First-principles data

Nb4CN2 (No. 119); rev-vdW-DF2; conventional cell volume 172.1 Å³; number of formula units Z 2; volume per atom 12.29 Å³
BeCd4S4Se (No. 160); r2SCAN; conventional cell volume (hexagonal axes, Z = 3) 715.4 Å³; volume per atom 23.85 Å³
Zn2PBr (No. 160); PET-OMat-S+D3(BJ) (machine-learned potential); conventional cell volume (hexagonal axes, 12 atoms) 279.9 Å³; volume per atom 23.32 Å³
CuIn4 (I4/mmm); PBEsol; conventional cell volume 220.0 Å³; number of formula units Z 2
RuCuIn (No. 129); PBEsol; conventional cell volume (Z = 2) 89.09 Å³
Heusler TiCo2Mn (Fm-3m); PBE; conventional cell volume 199.0 Å³; number of formula units Z 4
RuCo5 (No. 65); MACE-MPA-0 (machine-learned potential); conventional cell volume 137.9 Å³; number of atoms in the cell 12
Ag4SiCSe6 (No. 6); r2SCAN; conventional cell volume (12 atoms) 284.6 Å³
SnZrS4 (No. 10); rev-vdW-DF2; conventional cell volume (Z = 1) 137.2 Å³; volume per atom 22.87 Å³
LaNi4Ge (No. 65); SG4; conventional cell volume (12 atoms) 171.2 Å³
Mg3La3IrPd2 (P-62m); PET-OMat-S (machine-learned potential); conventional cell volume (Z = 1) 214.0 Å³
HoCr6Ge4 (No. 5); r2SCAN; conventional cell volume (22 atoms) 351.6 Å³; volume per atom 15.98 Å³
Sc12Ni6Bi (No. 204); r2SCAN; conventional cell volume 742.5 Å³; number of atoms in the cell 38; volume per atom 19.54 Å³
NaSbS2 (No. 166); PBEsol; conventional cell volume (hexagonal axes) 268.8 Å³; number of atoms in the cell 12; volume per atom 22.40 Å³
CaAuPb (No. 216); r2SCAN; conventional cell volume 330.0 Å³; number of formula units Z 4
InGa3Al2AsSb5 (No. 1); MACE-MPA-0 (machine-learned potential); conventional cell volume 355.4 Å³; number of formula units Z 1